According to PBEsol, Sn3GeC2 (space group I-4m2) has a unit cell volume of 234.7 Å³ and a number of formula units Z of 2.
According to PET-MAD-S 1.6 (machine-learned potential), Zr5CuPb3 (space group P63/mcm) has a volume of the conventional unit cell (18 atoms) of 394.8 Å³.
At the PBEsol level, TaNbCN (space group Pmm2) shows a unit cell volume (Z = 1) of 43.79 Å³.
According to SevenNet-l3i5 (machine-learned potential), SnSi2O6 (space group C2) has a unit cell volume of 265.9 Å³ and a number of atoms in the cell of 18.